DFT results

Crystal  Symmetry  Theory  Total m_s (with SOC) [μB per formula unit]
Pa2IrS6  P21/c  DFT (r2SCAN)  0.79
BaPtAl₂  R-3m  DFT (r2SCAN)  0.60
V₇Sb₃O₂₄  P1  r²SCAN+U  2.00
FrMn5Te8  C2/m  r²SCAN+rVV10  20.14
PbMnO₃  P2/c  r²SCAN+U+rVV10  3.01
Ti₅Sb₃N  P6₃/mcm  DFT (r2SCAN)  0.55
PaH₃F₉  Cc  r²SCAN+rVV10  1.00
Ti6PtSn  Pm-3  DFT (r2SCAN)  0.48